Computed values

Formula & Space group & Theory & Result \\
\hline
Ca3MgSc3Te8 & R-3m & r2SCAN+rVV10 & energy above the ground-state hull 63 meV/atom; cohesive energy 4.27 eV atom⁻¹; electronic density of states at the Fermi level N(E_F) 0.28 per eV per atom; band value of the electronic specific heat coefficient 10.1 mJ/(mol K²); crystal density 4.85 g/cm^3; formation energy per atom including spin-orbit coupling -1.515 eV atom⁻¹ \\
Fe₂Co₅ & P1̄, #2 & r2SCAN & energy above the ground-state hull 48 meV/atom; cohesive energy 4.79 eV atom⁻¹; electronic density of states at the Fermi level N(E_F) 0.77 per eV per atom; band value of the electronic specific heat coefficient 12.74 mJ/(mol K²); crystal density 8.61 g/cm^3 \\
VNi₆Pd & P4/mmm, #123 & r2SCAN & energy above the ground-state hull 60 meV/atom; cohesive energy 4.65 eV atom⁻¹; electronic density of states at the Fermi level N(E_F) 1.17 per eV per atom; band value of the electronic specific heat coefficient 22.00 mJ/(mol K²); crystal density 9.39 g/cm^3 \\
Mg₃Pt₄In₄ & Immm, #71 & r2SCAN & energy above the ground-state hull 96 meV/atom; cohesive energy 4.02 eV atom⁻¹; electronic density of states at the Fermi level N(E_F) 0.36 per eV per atom; band value of the electronic specific heat coefficient 9.5 mJ/(mol K²); crystal density 10.5 g/cm^3; formation energy per atom including spin-orbit coupling -0.590 eV atom⁻¹ \\